Calculated properties

With r2SCAN meta-GGA, we obtain for Sc₅Ni₃ [P6₃/mcm] a V/N of 17.9 Å³/atom.

Calculations on a (001)-oriented surface of Zr₅Si₄ [P4₁2₁2] (terminated by Zr over Zr and Si and, on the other side, terminated by Zr over Si) with r2SCAN meta-GGA yield an average surface energy of 2.03 J/m² and an average tensile surface stress (τ11 + τ22)/2 of 1.6 N/m.

Calculations on TaNb [Fd-3m] with PBEsol+DMFT yield a highest long-lived on-site d-electron moment in the paramagnetic (PM) phase of 0.133 Bohr magnetons, a largest unscreened (instantaneous) d-shell local moment of 1.736 Bohr magnetons and a quasiparticle mass enhancement of 1.058.

Calculations on VPt₆Sn [P4/mmm] with r2SCAN meta-GGA yield a DOS at the Fermi level (SOC included) of 0.51 per eV per atom.